Q: What does DFT (PBE) give for Ga3P2As in Imm2, No. 44?
A: The unit-cell volume is 261.3 Å³ and the number of formula units Z is 2.

Q: What does PET-OMAD-S (machine-learned potential) give for AgScInAl in Pmmm?
A: The unit-cell volume (Z = 1) is 75.42 Å³ and the volume per atom is 18.85 Å³.

Task: estimate the DFT (PBE) result for ZrGe2Si3N8 in C2/m.
Answer: unit-cell volume (Z = 2) 281.0 Å³

Q: What does MACE-MPA-0 (machine-learned potential) give for Nb5Te4 in I4/m, No. 87?
A: The unit-cell volume is 390.0 Å³ and the number of formula units Z is 2.

Q: What does r²SCAN-L give for ReRh2 in Immm, No. 71?
A: The unit-cell volume (6 atoms) is 85.09 Å³.

Task: estimate the HSE06 hybrid DFT result for D022 NbPd3 in I4/mmm, No. 139.
Answer: unit-cell volume (Z = 2) 121.0 Å³

Task: estimate the HISS result for Pd6Pt2In in Immm, No. 71.
Answer: unit-cell volume 275.0 Å³, number of atoms in the cell 18 and volume per atom 15.28 Å³

Q: What does DFT (PBEsol) give for LuScCu2O2Se2 in P4mm, No. 99?
A: The unit-cell volume (Z = 1) is 119.2 Å³.

Task: estimate the r2SCAN meta-GGA result for MoSi2-type Zr2Pd.
Answer: unit-cell volume (Z = 2) 120.3 Å³

Task: estimate the PBE+D3(BJ) result for cubic Li2S.
Answer: unit-cell volume (12 atoms) 172.4 Å³

Task: estimate the DFT (PBEsol) result for BiSbO4 in Cmmm, No. 65.
Answer: unit-cell volume 171.6 Å³ and number of atoms in the cell 12

Task: estimate the PBEsol+D3(BJ) result for β-MgCl2 in P-3m1.
Answer: unit-cell volume 62.67 Å³, number of atoms in the cell 3 and volume per atom 20.89 Å³

Task: estimate the r2SCAN meta-GGA result for In3P2As in Imm2, No. 44.
Answer: unit-cell volume 319.4 Å³ and number of formula units Z 2

Q: What does r2SCAN meta-GGA give for CsMn2Au4Zn2 in C2/m, No. 12?
A: The unit-cell volume (Z = 2) is 398.5 Å³.

Task: estimate the r2SCAN meta-GGA result for NaPF6 in R-3, No. 148.
Answer: unit-cell volume (hexagonal axes, Z = 3) 272.2 Å³ and volume per atom 11.34 Å³

Task: estimate the GAM result for In3GaP3As in Amm2, No. 38.
Answer: unit-cell volume 414.8 Å³ and number of formula units Z 2

Q: What does r²SCAN+rVV10 give for NaOH in P21/m?
A: The unit-cell volume is 58.20 Å³ and the number of atoms in the cell is 6.

Q: What does MACE-MPA-0 (machine-learned potential) give for HfNi2Te3 in C2/m, No. 12?
A: The unit-cell volume is 559.5 Å³, the number of atoms in the cell is 24 and the volume per atom is 23.31 Å³.

Task: estimate the PET-OMAD-S (machine-learned potential) result for Co5NiAl6 in P2/m, No. 10.
Answer: unit-cell volume 135.9 Å³, number of formula units Z 1 and volume per atom 11.32 Å³

Task: estimate the DFT (PBEsol) result for LiVOS in P3m1, No. 156.
Answer: unit-cell volume 44.04 Å³, number of formula units Z 1 and volume per atom 11.01 Å³

Q: What does r²SCAN+rVV10 give for Ni3Sn in I4/mmm?
A: The unit-cell volume (8 atoms) is 99.38 Å³.

Q: What does DFT (PBEsol) give for InGa2N3 in P63mc, No. 186?
A: The unit-cell volume (Z = 2) is 152.4 Å³.

Q: What does MS1 give for V2PdAu in P4/mmm, No. 123?
A: The unit-cell volume (4 atoms) is 57.10 Å³.

Task: estimate the r2SCAN meta-GGA result for Si4O7Te in P-62c, No. 190.
Answer: unit-cell volume 1467 Å³ and number of formula units Z 6